DFT results

* monoclinic InBiS3 (P2_1/m, monoclinic): HSE06 with spin-orbit coupling Rashba character of the spin texture around the conduction band minimum in HSE06 0.00 %, valley splitting at the valence band maximum (HSE06) 0.000 meV, direct–fundamental bandgap difference ΔEg in HSE06 with SOC 0.13 eV